Computed values

the Wannier-Mott model (on r2SCAN's masses and permittivity) predicts that Ga2 S2 Te1 (I4_1md, tetragonal) has a binding energy of the exciton by the Wannier-Mott model of 0.0887 eV and a radius of the exciton by the Wannier-Mott model of 13.2 Å.